With PET-OMat-S (machine-learned potential), we obtain for Mg₂Zn₃CdS₂Se₄ (#1) (-3% biaxial strain in the (100) plane) (remark: without LO-TO splitting) a highest zone-center phonon of 358 cm⁻¹.
With HSE06, we obtain for a nitrogen dopant on a selenium site in ordered Cd₀.₅Zn₀.₅Se (#122) (remark: further charges may be stable) a transition level above valence band (+1/-1) of 0.14 eV and a transition level below conduction band (+1/-1) of 1.76 eV.